First-principles data

SCAN gives Al8CoNb2 (P4/mmm, no. 123) a cell volume V (Z = 1) of 168.1 Å³.
r²SCAN+rVV10 predicts that MnCo3 (Pm-3m) has a cell volume (4 atoms) of 46.30 Å³ and a volume per atom of 11.58 Å³.
r²SCAN+rVV10 gives Nb2Fe (I4/mcm) a unit cell volume of 185.1 Å³ and a number of atoms in the cell of 12.
PBEsol gives Nb3W5 (Im-3m, no. 229) a unit cell volume of 260.4 Å³ and a number of atoms in the cell of 16.
r2SCAN predicts that CsO2Sc (Cmce, no. 64) has a unit cell volume (Z = 8) of 710.1 Å³.
r2SCAN predicts that MoO6Sr2Ta (P21/m, no. 11) has a cell volume (Z = 2) of 259.6 Å³.
PBEsol predicts that Hf3N4Nb (I4/mmm, no. 139) has a unit-cell volume of 716.8 Å³ and a number of atoms in the cell of 64.
r2SCAN gives ReO(PO4) (P-1) a cell volume V (Z = 2) of 175.7 Å³.
PET-OMat-S (machine-learned potential) gives CrIr4PdRh2 (P-4m2, no. 115) a unit cell volume of 112.7 Å³ and a number of atoms in the cell of 8.
r²SCAN+D3(BJ) gives B6N7Sc (Fmm2, no. 42) a volume of the unit cell (Z = 4) of 518.4 Å³.
revPBE gives Heusler AlHfPd2 a cell volume of 270.4 Å³ and a number of atoms in the cell of 16.
PBEsol predicts that zinc-blende InSb has a unit cell volume of 276.2 Å³ and a number of atoms in the cell of 8.